r2SCAN predicts that Li7NbO6 (space group R3) (remark: without LO-TO splitting) has an ω_max(Γ) of 738 cm^-1.

r2SCAN + spin-orbit coupling predicts that KLaCr2O8 (space group P21/c) has an energy separation of the spin-split valence bands of 0.00 meV, a k-linear spin-splitting coefficient of the valence band of 0.00 eV Å, a CB spin splitting of 0.00 meV and a spin-splitting parameter α of the conduction band of 0.00 eV Å.

r2SCAN gives LaY3Cu4 (space group P4/mmm) an average net Bader charge per La atom of 1.16 e, an average net Bader charge per Y atom of 1.50 e and an average net Bader charge per Cu atom of -1.42 e.

r2SCAN with HSE06 band edges predicts that V_Be in chalcopyrite BeGeP2 (remark: further charges may be stable) has a zero-phonon line for hole capture in charge state -2 of 0.95 eV, a relaxation energy E_rel (hole capture, initial charge -2) of 0.11 eV, an avg. phonon energy (h⁺ capture at q = -2) of 38 meV, a Huang–Rhys factor S (lower bound, hole capture, q = -2) of 2.9, a classical hole capture barrier from the configuration coordinate diagram (initial charge -2) of 1.60 eV and a PL band maximum ħω_max for radiative capture of a VBM hole in charge state -2 of 0.84 eV.

HSE06 gives Cs2MgPbS4 (space group I-42m) a mean atomic volume of 31.1 Å3/atom.

r2SCAN+rVV10 gives I4/mmm MoSi2(001) on P213 ZrOS(110) (remark: this method failed a lab check: work of separation) a work of separation (WoS) of 1.21 J/m2.

r2SCAN gives BaGaSn (space group P6_3/mmc) a reflectance dip wavelength of 670 nm and a reflectance at the dip minimum of 42 %.

HSE06 gives ordered Mg0.25Zn0.75Sb2O4 (space group C222) a calculated energy gap of 3.47 eV.

r2SCAN predicts that Ni5B2 (space group Cmmm) (NM calculation) has a mean atomic volume of 9.0 Å3/atom.

r2SCAN gives RbNaMg2Sb2 (space group P4mm) a r2SCAN gap without SOC of 1.45 eV.

r2SCAN gives CaPd2In2 (space group P2_1/m) an electronic DOS at the Fermi energy of 0.44 per eV per atom.

r2SCAN+rVV10 gives Ba6Bi2PN (space group P2_1/c) a 44 component of the elastic stiffness tensor in Voigt notation of 18.1 GPa, a 55 component of the elastic stiffness tensor in Voigt notation of 16.3 GPa, a 66 component of the elastic stiffness tensor in Voigt notation of 17.4 GPa, a 15 component of the elastic stiffness tensor in Voigt notation of 1.3 GPa, a 25 component of the elastic stiffness tensor in Voigt notation of 1.2 GPa and a 35 component of the elastic stiffness tensor in Voigt notation of -3.1 GPa.

r2SCAN predicts that Pb_Bi in FeBi2HfO6 (space group P2_1/c) (1-in-8 replacement) has a calculated largest E_g near the Fermi energy of 1.337 eV and a calculated HOMO-LUMO gap of 0.000 eV.

r2SCAN+rVV10 predicts that Ba2GaAsP (space group Pmmn) has an electric field gradient (EFG) V_zz at phosphorus nuclei of 8.70 ×10²¹ V/m² and a P quadrupolar asymmetry parameter η_Q of 0.27.

r2SCAN predicts that La8Au2In (space group C2/m) has a reflectance at a wavelength of 450 nm of 61 %, a reflectance at a wavelength of 550 nm of 67 %, a reflectance at a wavelength of 633 nm of 66 % and a reflectance at a wavelength of 650 nm of 66 %.

r2SCAN+rVV10 gives CsRbGeTe2Se (space group C2/m) a Ge 4p PDOS per atom integrated over occupied states of 2.4, a Te 5s PDOS per atom integrated over occupied states of 1.8, a VBM-referenced center of mass of the occupied Te 5s partial DOS of -9.77 eV, a Te 5p PDOS per atom integrated over occupied states of 4.7, a VBM-referenced center of mass of the occupied Te 5p partial DOS of -0.97 eV and a Se 4p PDOS per atom integrated over occupied states of 4.6.